Calculated properties

Within r2SCAN+rVV10, PbS2O6 (space group R-3) is found to have a total spin moment of 0.00 μB/formula unit.

lithium tungsten oxide (Li2WO4) (space group Pnma) was studied in DFT (r2SCAN), where its total spin moment equals 0.00 μB/formula unit.

TlBO3 (space group R-3c) was studied in DFT (r2SCAN), where its total spin moment equals 0.00 μB/formula unit.

intermetallic ZnAl2 (space group P-3m1) was studied in r2SCAN+D4, where its total spin moment equals 0.00 μB/formula unit.

calcium manganese fluoride (CaMnF4) (space group I4/mcm) was studied in r2SCAN+rVV10 (remark: other calculations of this phase find no net moment), where its total spin moment equals 5.00 μB/formula unit.

intermetallic TiPdZn6 (space group Amm2) was studied in DFT (r2SCAN), where its total spin moment equals 0.00 μB/formula unit.

Within LAK, Cu3Al3InSc2O12 (space group Cm) (remark: another spin order may be lower) is found to have a total spin moment of 3.00 μB/formula unit.

Within DFT (r2SCAN), strontium ruthenium oxide (SrRu2O4) (space group I4_1) is found to have a total spin moment of 0.00 μB/formula unit.

Within r2SCAN+U, lutetium nickel oxide (Lu2NiO4) (space group Cccm) is found to have a total spin moment of 0.00 μB/formula unit.

wolframite InTaO4 (space group P2/c) was studied in r2SCANh, where its total spin moment equals 0.00 μB/formula unit.

Within r2SCAN+rVV10, rubidium silver cobalt chloride (Rb2AgCoCl6) (space group Fm-3m) (remark: the magnetic order is undecided) is found to have a total spin moment of 0.00 μB/formula unit.

Within DFT-PBE, NaGdS2 (space group R-3m) (remark: other calculations of this phase find no net moment) is found to have a total spin moment of 7.0 μB/formula unit.